First-principles data

Compound	Symmetry	System	Functional	Magnetic-ion contribution to the states at the poorer edge of the DMFT gap (0 if there is no gap or a wide band sets it) [%]
monoclinic MnPtSi2	P2_1/m, #11	double counting: fixed, bands: pbesol, kelvin: 600	PBEsol+DMFT at 600 K with a fixed double counting	0.00
rhombohedral LuMg2Cr3S8	R-3m, #166	-	r2SCAN+DMFT at 600 K	52
orthorhombic Mn5Ge	Cmmm, #65	-	PBEsol+DMFT at 600 K with a fixed double counting	0.00
tetragonal Sc3Hf2Co2Pd4In2Sb3	I-4m2, #119	double counting: fixed, bands: pbesol, kelvin: 600	PBEsol+DMFT at 600 K with a fixed double counting	0.00
cubic V2MnNi	Fm-3m, #225	double counting: fixed, bands: pbesol, kelvin: 600	PBEsol+DMFT at 600 K with a fixed double counting	0.00
cubic perovskite BaMoO3	Pm-3m	-	PBEsol+DMFT at 600 K	0.00
tetragonal ZrMn4Si2	P4_2/mnm, #136	double counting: fixed, bands: pbesol, kelvin: 600	PBEsol+DMFT at 600 K with a fixed double counting	0.00
tetragonal V3Te2	I4/mmm, #139	-	PBEsol+DMFT at 600 K with a fixed double counting	0.00